DFT results

orthorhombic GaNiY (Pnma) was studied in r2SCAN, where its lightness (L*) equals 77, its CIELAB a* equals 3, its CIELAB b* equals 7 and its colour coordinate C* (CIELAB) equals 7.
Within r2SCAN, orthorhombic CuFe2Rh (Cmmm) is found to have a lightness (L*) of 82, a CIELAB a* of 0.00, a CIELAB b* of 2 and a colour coordinate C* (CIELAB) of 2.
Pd5Al2 (Ibam) was studied in r2SCAN, where its lightness (L*) equals 79, its CIELAB a* equals 0.00, its CIELAB b* equals 2 and its colour coordinate C* (CIELAB) equals 2.
Within r2SCAN, Ti5WRu6 (Immm) is found to have a lightness (L*) of 81, a CIELAB a* of 1, a CIELAB b* of -4 and a colour coordinate C* (CIELAB) of 4.
Within r2SCAN+rVV10, Nb2PdTe6 (C2/m) is found to have a lightness (L*) of 71, a CIELAB a* of 3, a CIELAB b* of 1 and a colour coordinate C* (CIELAB) of 3.
Within r2SCAN, orthorhombic Pd2ScZr (Cmcm) is found to have a lightness (L*) of 74, a CIELAB a* of 9, a CIELAB b* of 10 and a colour coordinate C* (CIELAB) of 14.
cubic RhRuTaZn (F-43m) was studied in r2SCAN, where its lightness (L*) equals 76, its CIELAB a* equals 4, its CIELAB b* equals 0.00 and its colour coordinate C* (CIELAB) equals 4.
monoclinic Ag2Si4Y3 (C2/m) was studied in r2SCAN, where its lightness (L*) equals 75, its CIELAB a* equals -1, its CIELAB b* equals 3 and its colour coordinate C* (CIELAB) equals 3.
NiP3 (Im-3) was studied in r2SCAN, where its lightness (L*) equals 77, its CIELAB b* equals -1 and its colour coordinate C* (CIELAB) equals 7.
Au3Sn2Bi3 (Cmcm) was studied in r2SCAN+rVV10, where its lightness (L*) equals 88, its CIELAB a* equals 1, its CIELAB b* equals 0.00 and its colour coordinate C* (CIELAB) equals 1.
Ba2CoIr (R3m) was studied in r2SCAN+rVV10, where its lightness (L*) equals 70, its CIELAB a* equals 4, its CIELAB b* equals 2 and its colour coordinate C* (CIELAB) equals 4.
Within r2SCAN, BaNiAs (P213) is found to have a lightness (L*) of 69, a CIELAB a* of 4, a CIELAB b* of 3 and a colour coordinate C* (CIELAB) of 5.